Within r2SCAN+U, NiCoPuO6 in P-31c, trigonal is found to have an energy above the convex hull of 78 meV per atom, a volumetric mass density of 7.89 g/cc and a formation energy with SOC of -1.835 eV per atom.